DFT results

PET-MAD-S 1.6 (machine-learned potential) run on niobium titanium aluminum boride NbTi2AlB (P4/mmm) finished: lowest q = 0 optical phonon frequency ν_opt (minus sign if imaginary) = 190.0 cm-1
GGA-PBEsol run on intermetallic Ti3MoIn2 (Cmmm) finished: lowest q = 0 optical phonon frequency ν_opt (minus sign if imaginary) = 71.99 cm-1
GGA-PBEsol run on gallium aluminum phosphide GaAlP2 (P-4m2), at p = 6 GPa finished: lowest q = 0 optical phonon frequency ν_opt (minus sign if imaginary) = 101.7 cm-1, lattice thermal conductivity (κxx + κyy + κzz)/3 at room temperature = 49.88 W/m-K, 300 K lattice thermal conductivity (LTC) transverse to the c axis = 51.95 W/m-K, κph ∥ c at room temperature = 45.75 W/m-K, Tr(κL)/3 at room temperature with zero isotopic mass variance = 51.00 W/m-K
optB86b-vdW run on intermetallic ScZr2 (I4/mmm) finished: lowest q = 0 optical phonon frequency ν_opt (minus sign if imaginary) = 78.07 cm-1
GGA-PBEsol run on beryllium cadmium zinc selenide Be2CdZnSe4 (Amm2) finished: lowest q = 0 optical phonon frequency ν_opt (minus sign if imaginary) = 47.76 cm-1, mean high-frequency relative permittivity = 6.851, long-wavelength index of refraction (isotropic average) = 2.618
HSE run on HfCu2Al (Fm-3m), on the lattice of TiCu2Al finished: lowest q = 0 optical phonon frequency ν_opt (minus sign if imaginary) = 171.2 cm-1
PET-OMat-S (machine-learned potential) run on vanadium boride V2B3 (Cmcm), +2% uniaxial deformation along [100] finished: lowest q = 0 optical phonon frequency ν_opt (minus sign if imaginary) = 181.8 cm-1
GGA-PBEsol run on La2AgIn3 (P3m1) finished: lowest q = 0 optical phonon frequency ν_opt (minus sign if imaginary) = 76.02 cm-1
PET-OMAD-S (machine-learned potential) run on Ge3PbSi2 (P3m1) finished: lowest q = 0 optical phonon frequency ν_opt (minus sign if imaginary) = 21.56 cm-1
PET-OMat-S (machine-learned potential) run on H2La2SeTe (P-6m2) finished: lowest q = 0 optical phonon frequency ν_opt (minus sign if imaginary) = 82.79 cm-1
PBE0 run on Cd2Mg4S5Se (R3m) finished: lowest q = 0 optical phonon frequency ν_opt (minus sign if imaginary) = 30.44 cm-1
GGA-PBEsol run on Heusler HfPd2Sn (Fm-3m), -0.8% biaxial strain in the (001) plane finished: lowest q = 0 optical phonon frequency ν_opt (minus sign if imaginary) = 90.38 cm-1
HSE run on intermetallic HfIrGa5 (P4/mmm) finished: lowest q = 0 optical phonon frequency ν_opt (minus sign if imaginary) = 76.06 cm-1
GGA-PBEsol run on AlBLi2Se4 (I-4) finished: lowest q = 0 optical phonon frequency ν_opt (minus sign if imaginary) = 75.78 cm-1
r²SCAN run on scheelite GeO4Zr finished: lowest q = 0 optical phonon frequency ν_opt (minus sign if imaginary) = 169.2 cm-1, lattice thermal conductivity (κxx + κyy + κzz)/3 at room temperature = 13.30 W/m-K, 300 K lattice thermal conductivity (LTC) transverse to the c axis = 15.23 W/m-K, κph ∥ c at room temperature = 9.435 W/m-K, Tr(κL)/3 at room temperature with zero isotopic mass variance = 13.60 W/m-K
GGA-PBEsol run on MgPd2Cu (P4/mmm) finished: lowest q = 0 optical phonon frequency ν_opt (minus sign if imaginary) = 128.6 cm-1, phonon resistivity ρph perpendicular to c at room temperature = 3.760 micro-ohm cm, c-axis electron-phonon resistivity at room temperature = 5.374 micro-ohm cm, electron-phonon coupling strength λ = 0.104, electron mean free path at room temperature = 40.40 nm
GGA-PBEsol run on intermetallic Mo2Ru3Al (P4/mmm) finished: lowest q = 0 optical phonon frequency ν_opt (minus sign if imaginary) = 105.6 cm-1
GGA-PBEsol run on GeI4Li2 (C2/m) finished: lowest q = 0 optical phonon frequency ν_opt (minus sign if imaginary) = 37.75 cm-1, mean high-frequency relative permittivity = 6.353, long-wavelength index of refraction (isotropic average) = 2.520
r²SCAN run on CsHg2Li2RbSe4 (Cmm2) finished: lowest q = 0 optical phonon frequency ν_opt (minus sign if imaginary) = 31.88 cm-1, mean high-frequency relative permittivity = 4.481, long-wavelength index of refraction (isotropic average) = 2.117
GGA-PBEsol run on intermetallic IrIn6 (P4/mmm), at p = 2 GPa finished: lowest q = 0 optical phonon frequency ν_opt (minus sign if imaginary) = 38.10 cm-1
GGA-PBEsol run on intermetallic Ti3Au (P4/mmm), biaxial ε∥ = -1%, (001) plane finished: lowest q = 0 optical phonon frequency ν_opt (minus sign if imaginary) = 103.9 cm-1
HSE run on gallium indium nitride GaIn4N5 (I-4m2) finished: lowest q = 0 optical phonon frequency ν_opt (minus sign if imaginary) = 84.50 cm-1
HSE run on intermetallic ZnY2Sc (P4/mmm) finished: lowest q = 0 optical phonon frequency ν_opt (minus sign if imaginary) = 101.4 cm-1
r²SCAN run on yttrium gallium hydride YGaH6 (R-3m), biaxial ε∥ = -1%, (0001) plane finished: lowest q = 0 optical phonon frequency ν_opt (minus sign if imaginary) = -390.4 cm-1
HSE run on chalcopyrite CuGaSe2, -0.8% uniaxial deformation along [100] finished: lowest q = 0 optical phonon frequency ν_opt (minus sign if imaginary) = 63.89 cm-1
PET-OMAD-S (machine-learned potential) run on C3Si2Zr (Imm2) finished: lowest q = 0 optical phonon frequency ν_opt (minus sign if imaginary) = 195.2 cm-1
r2SCAN+rVV10 run on Hf2SSe3 (P-3m1) finished: lowest q = 0 optical phonon frequency ν_opt (minus sign if imaginary) = 58.11 cm-1
HSE run on VPt (P4/mmm) finished: lowest q = 0 optical phonon frequency ν_opt (minus sign if imaginary) = 177.1 cm-1
r²SCAN run on AsGaIn3Sb3 (Pm) finished: lowest q = 0 optical phonon frequency ν_opt (minus sign if imaginary) = 32.67 cm-1
GGA-PBEsol run on tantalum tungsten molybdenum nitride TaWMoN3 (R3) finished: lowest q = 0 optical phonon frequency ν_opt (minus sign if imaginary) = 165.8 cm-1
PET-OMat-S+D3(BJ) (machine-learned potential) run on strontium magnesium copper arsenide Sr3Mg2Cu2As4 (P-3m1) finished: lowest q = 0 optical phonon frequency ν_opt (minus sign if imaginary) = 56.74 cm-1
PET-OMat-S (machine-learned potential) run on intermetallic WMoIr2Ni4 (Amm2) finished: lowest q = 0 optical phonon frequency ν_opt (minus sign if imaginary) = 98.19 cm-1